Crystal, Space group, Method, Volume of the conventional unit cell [Å³], Number of formula units Z
orthorhombic HfSnTe4, #36, r2SCAN+rVV10, 761.3, 4
orthorhombic Ag2FeMn3O8, #26, PBE+U, 306.6, 2